Formula  Space group  Method  Net magnetic moment [μB/formula unit]
LaCeF6  Amm2  r²SCAN+U  1.00
MgTa₂Ru₃  P-3m1, No. 164  r2SCAN  0.00